Simulation summary

We ran r2SCAN on LaZr5 (P-6m2, #187) and found that its principal EFG component Vzz at the La site is -16.6 ×10²¹ V/m², its ηQ(La) is 0.00, its La quadrupolar coupling constant CQ (absolute value) is 82.5 MHz and its highest La NQR frequency is 17.7 MHz.